Simulation summary

| Formula | Symmetry | Functional | Remark | net moment m per formula unit [Bohr magnetons] |
|---|---|---|---|---|
| SrCoF6 | R-3m | r2SCAN+rVV10 | other calculations of this phase find no net moment | 5.00 |
| HgMnTe2 | P-3m1 | DFT (r2SCAN) | another spin order may be lower | 3.09 |
| cubic SrMn7O12 | - | r2SCAN+U | - | 27.0 |
| Ni3Cu | P4/nmm | DFT (r2SCAN) | the magnetic order is undecided | 2.03 |
| CsTiBr3 | P63/mmc | SCAN | other calculations of this phase find no net moment | 2.0 |
| CrVI6 | C2/c | r2SCAN+U+rVV10 | - | 5.00 |
| YSc3Se2 | C2/m | DFT (r2SCAN) | - | 0.00 |
| LiInSi2O6 | C2/c | hybrid DFT (HSE06) | - | 0.00 |
| ZnTi4N3 | P63/mmc | DFT (r2SCAN) | - | 0.00 |
| ScSeI | Pmmn | rev-vdW-DF2 | - | 0.00 |
| BiAl(BO3)2 | C2 | hybrid DFT (HSE06) | - | 0.00 |
| InMnO3 | Pnma | hybrid DFT (HSE06) | - | 4.0 |
| In3GaBr4 | Pm | r2SCAN+rVV10 | - | 0.00 |
| LiCa2Mn2Si5O14(OH) | P-1 | r2SCAN+U | - | 0.00 |
| Mn2MoO6 | P42/mnm | r2SCAN+rVV10 | - | 0.00 |
| C10H10Br6CuN2 | P-1 | r2SCAN+rVV10 | - | 1.00 |